Simulation summary

In4Te3 (No. 58), calculated at 300 K / r2SCAN+rVV10 / lattice thermal conductivity: 0.67 W/mK / monoisotopic lattice thermal conductivity: 0.67 W/mK / lattice thermal conductivity of a polycrystal with 100 nm grains: 0.51 W/mK / lattice thermal diffusivity (D_lat): 0.52 mm²/s / heat capacity at constant volume (C_v): 1.27 MJ/(m³ K) / heat-capacity-weighted anharmonic phonon linewidth as a percentage of frequency: 3.6
Se2S (No. 4), calculated at 300 K / r2SCAN+rVV10 / phononic part of the thermal conductivity for heat flow along the crystallographic a axis: 0.80 W/mK / κ_ph ∥ b: 0.47 W/mK / κ_lat (c axis): 3.3 W/mK
CuAlGeTe4 (No. 82), calculated at 600 K / r2SCAN+rVV10 / lattice thermal conductivity: 2.5 W/mK / monoisotopic lattice thermal conductivity: 2.6 W/mK / lattice thermal conductivity of a polycrystal with 100 nm grains: 1.7 W/mK / lattice thermal diffusivity (D_lat): 1.8 mm²/s / heat capacity at constant volume (C_v): 1.40 MJ/(m³ K) / heat-capacity-weighted anharmonic phonon linewidth as a percentage of frequency: 4.5
NiPdSi2 (P21/m), at 600 K / DFT (r2SCAN) (remark: metallic, and in good metals electrons carry most of the heat; by r2SCAN, their part is 47 W/(m K) at 300 K; the lattice part leaves out scattering by electrons, so may be too high) / lattice thermal conductivity: 3.0 W/mK / monoisotopic lattice thermal conductivity: 3.0 W/mK / lattice thermal conductivity of a polycrystal with 100 nm grains: 2.3 W/mK / lattice thermal diffusivity (D_lat): 0.99 mm²/s / heat capacity at constant volume (C_v): 3.00 MJ/(m³ K) / heat-capacity-weighted anharmonic phonon linewidth as a percentage of frequency: 3.4
Ba2BiCmO6 (No. 14), calculated at 300 K / DFT (r2SCAN) / lattice thermal conductivity: 1.6 W/mK / monoisotopic lattice thermal conductivity: 1.6 W/mK / lattice thermal conductivity of a polycrystal with 100 nm grains: 1.4 W/mK / lattice thermal diffusivity (D_lat): 0.72 mm²/s / heat capacity at constant volume (C_v): 2.17 MJ/(m³ K) / heat-capacity-weighted anharmonic phonon linewidth as a percentage of frequency: 4.4
Cu2FeSn3S8 (No. 166), calculated at 600 K / DFT (r2SCAN) / phononic part of the thermal conductivity for heat flow along the crystallographic a axis: 2.0 W/mK / κ_ph ∥ b: 2.0 W/mK / κ_lat (c axis): 1.2 W/mK
MgSb2F12 (C2), at 300 K / r2SCAN+rVV10 / phononic part of the thermal conductivity for heat flow along the crystallographic a axis: 2.3 W/mK
Co3MnSe4 (No. 215), calculated at 300 K / DFT (r2SCAN) / lattice thermal conductivity: 7.1 W/mK / monoisotopic lattice thermal conductivity: 7.2 W/mK / lattice thermal conductivity of a polycrystal with 100 nm grains: 3.8 W/mK / lattice thermal diffusivity (D_lat): 3.9 mm²/s / heat capacity at constant volume (C_v): 1.82 MJ/(m³ K) / heat-capacity-weighted anharmonic phonon linewidth as a percentage of frequency: 0.85